First-principles data

formula & space group & method & potassium 3p occupation number per atom & occupied K 3p band centre relative to the VBM [eV] & cerium 5d occupation number per atom & cerium 4f occupation number per atom & occupied Ce 4f band centre relative to the VBM [eV] & phosphorus 3p occupation number per atom \\
\hline
CeKP$_{2}$S$_{6}$ & P2$_{1}$/c & r²SCAN & 6.0 & -13.47 & 1.6 & 1.2 & -0.17 & 2.9 \\